Li$_2$LaScTe$_4$ [P2/m]
functional: DFT-r2SCAN
density: 5.029 g cm⁻³
mean distance to the closest neighbouring atom: 3.026 Å
unit-cell edge length a: 7.481 Å
lattice parameter b: 4.367 Å
lattice parameter c: 7.595 Å
conventional unit-cell parameter β: 109.6 degrees

Cs$_2$Th(PO$_4$)$_2$ [I4$_1$/amd]
functional: DFT-HSE06
theoretical E$_g$^dir: 5.62 eV
bandgap calculated with spin–orbit coupling (SOC): 5.48 eV
theoretical smallest direct gap including spin–orbit coupling (SOC): 5.62 eV

Ag2O3 [Fdd2]
functional: DFT-r2SCAN
E$_{form}$: 0.0 eV per atom
observed: formation enthalpy = 33.9 kJ/mol (298 K)

SrHCl(001)/SrS(100) heterojunction
functional: r²SCAN+rVV10 with HSE06 band edges
valence-band edge of SrHCl above that of SrS: -0.706 eV
conduction-band edge of SrHCl above that of SrS: 0.919 eV

Gd$_2$Os(001) [I4/mmm]
functional: RPBE
RPBE-calculated oxygen adsorption energy ΔE_O*: -1.96 eV
RPBE-calculated nitrogen adsorption energy ΔE_N*: -1.46 eV
ΔE_N* − ΔE_O* (RPBE): 0.50 eV

C$_{10}$H$_{10}$Cl$_2$ [P2$_1$]
functional: DFT-HSE06
theoretical band-gap energy: 4.7 eV

Mg$_2$Si [Pnma]
functional: DFT-r2SCAN
interband imaginary permittivity ε″ at 0.5 eV: 3.3
interband imaginary permittivity ε″ at 0.75 eV: 1.3
interband imaginary permittivity ε″ at 1 eV: 3.3
interband imaginary permittivity ε″ at 1.25 eV: 8.9
interband imaginary permittivity ε″ at 1.5 eV: 17
interband imaginary permittivity ε″ at 2 eV: 29

Gd2SiO4Te [Pbcm], at 600 K
functional: DFT-r2SCAN
cubic anharmonicity of the forces at classical thermal amplitudes as a percentage of the harmonic term: 21
% of heat-carrying phonon scattering from 4ph processes: 15
percentage contribution of tunneling to thermal conductivity: 23